First-principles data

r2SCAN meta-GGA gives VCrP2 [P-3m1] a plasma frequency ωp of 1.72 eV, a root mean square (RMS) electron velocity on the Fermi surface of 3.27 ×10⁵ m/s, a ρλ of 56.3 ×10⁻¹⁶ Ω m², a min. plasma freq. of 1.61 eV, a max. plasma freq. of 1.93 eV and a figure of merit ρλ along the optimal transport axis of 46.6 ×10⁻¹⁶ Ω m². r2SCAN meta-GGA gives ScMgIn [P3m1] an imaginary part of the interband dielectric function at 0.5 eV of 52, an imaginary part of the interband dielectric function at 0.75 eV of 52, an imaginary part of the interband dielectric function at 1 eV of 35, an imaginary part of the interband dielectric function at 1.25 eV of 31, an imaginary part of the interband dielectric function at 1.5 eV of 24 and an imaginary part of the interband dielectric function at 2 eV of 21. Boltzmann equation in r2SCAN+U gives Hg2W3O8 [P63mc] a wave-like tunneling fraction of the lattice thermal conductivity at room temperature from the Boltzmann transport equation with r2SCAN+U of 14.57 %, a κL,max/κL,min (r2SCAN+U, 300 K) of 1.29, a lowest directional κL at room temperature (r²SCAN+U) of 1.77 W/(m K), a mean relative phonon linewidth at room temperature (r2SCAN+U) of 2.3 % and an average lattice thermal conductivity at room temperature from the Boltzmann transport equation with r2SCAN+U of 2.11 W/(m K). r2SCAN meta-GGA gives Ca2PtAu2 [C2/m] a spectral reflectance R(λ) at 450 nm of 47 %, a spectral reflectance R(λ) at 550 nm of 46 %, a spectral reflectance R(λ) at 633 nm of 46 % and a spectral reflectance R(λ) at 650 nm of 46 %. r2SCAN meta-GGA predicts that FeB-type hafnium monosilicide (at T = 300 K) has a force from third-order IFCs as % of that from second-order IFCs at classical thermal displacements of 12, a percent of heat-carrying phonon scattering due to four-phonon processes of 8 and a Wigner coherence term as a percentage of total κL of 0.00. r2SCAN meta-GGA predicts that TiCu4Zn3 [P4/mmm] has a N(EF) of 0.39 per eV per atom. revTPSS gives FeCo2 [Immm] an average volume per atom of 10.8 Å³ per atom. HSE06 hybrid DFT predicts that the point defect O_F in Sr2TeF2 [I4/mmm] has a (0/-) defect level above the top of the valence band of 0.07 eV and a (0/-) defect level below the bottom of the conduction band of 3.05 eV. r2SCAN meta-GGA predicts that MnFe7 [I4/mmm] (remark: metallic, and in good metals electrons carry most of the heat) has a bulk modulus divided by modulus of rigidity of 2.22, a longitudinal wave velocity of 5.77 km s⁻¹, a vt of 3.06 km s⁻¹, an average acoustic velocity of 3.42 km s⁻¹, a Debye temperature of 443 K and a lower limit of lattice thermal conductivity of 1.3 W/(m K). r2SCAN meta-GGA gives a-HfO2 covered by Ru3Mo (remark: a learned potential made the glass) a work function of the separated electrode of 4.283 eV and an unrelaxed interfacial separation energy per unit area of 2.442 J/m2. SevenNet-l3i5 (machine-learned potential) predicts that the neutral point defect V_Pd in Mg4IrPdGe2 [P-6m2] (32-atom supercell, referenced to the pure elements) has an E_form of 2.32 eV. r2SCAN meta-GGA predicts that LaCoRhAs2 [P4/nmm] has a formation energy per atom of -0.88 eV/atom. r2SCAN meta-GGA gives Sr8Ga2Sn [C2/m] an on-site magnetic moment m_Ga of -0.08 μB and an on-site magnetic moment m_Sn of -0.09 μB. r2SCAN meta-GGA predicts that ErBe3P3 [R-3] has a dNN(Be–P) of 2.20 Å and a dNN(Er–P) of 2.76 Å. r2SCAN with HSE06 band edges predicts that the point defect Dy_Zn in Zn2WO4 [C2/c] (remark: further charges may be stable; 4f levels left out) has a (+/-) defect level above the top of the valence band of 1.19 eV, a (+/-) defect level below the bottom of the conduction band of 0.68 eV, a (-/3-) defect level above the top of the valence band of 1.33 eV and a (-/3-) defect level below the bottom of the conduction band of 0.54 eV. HSE06 hybrid DFT predicts that In6Se7 [P21/m] has a largest principal hole effective mass of 0.69 m₀, a hole density-of-states effective mass of 0.36 m₀ and a 300 K effective density of valence-band states NV of 5.5e+18 per cm³.